Zn2LaBaGe2 (P-3m1) by SevenNet-l3i5 (machine-learned potential) → unit-cell volume 154.3 Å³, number of formula units Z 1, volume per atom 25.72 Å³